First-principles data

crystal  symmetry  theory  result
V4Sc2O9  C2/c  r²SCAN+U  unit-cell volume (Z = 4) 640.2 Å³
Hg3SeTe2  I-4m2  PBEsol+D3(BJ)  conventional cell volume 378.6 Å³; number of atoms in the cell 12
MgP  P-6m2  r2SCAN  conventional cell volume (Z = 2) 74.44 Å³
LuHTe  Pnma  r²SCAN+rVV10  cell volume 264.4 Å³; number of formula units Z 4; volume per atom 22.03 Å³
Ac4Te5Se  P21/m  r²SCAN+rVV10  cell volume V 733.2 Å³; number of formula units Z 2
TaTi5C5  C2/m  PBEsol  unit cell volume (Z = 2) 242.0 Å³
CdAg3  Pm-3m  HSE12  unit-cell volume 73.37 Å³; number of formula units Z 1
Y2SrF8  C2/m  r2SCAN  volume of the conventional unit cell (Z = 2) 290.3 Å³; volume per atom 13.20 Å³
Mg5Ag4In  P4/mmm  r2SCAN  cell volume V (10 atoms) 189.4 Å³
BiCoO3 (bismuth cobaltite)  Pnma  r²SCAN+U  unit cell volume 235.8 Å³; number of atoms in the cell 20
V2SiO5  I41/amd  HSE06  unit cell volume (32 atoms) 356.8 Å³; volume per atom 11.15 Å³
Zr2CaBaO6  Fm-3m  rigid-ion Morse (force field)  conventional cell volume 576.8 Å³; number of formula units Z 4